Computed values

We ran r2SCAN+rVV10 on NaFeSe2 (C2/c) and found that its electron effective mass m* is 4.66 m0.

We ran r2SCAN, of the electrons alone on InBr (Cmcm) and found that its optical anisotropy Δn is 0.365 and its refractive index n is 2.731.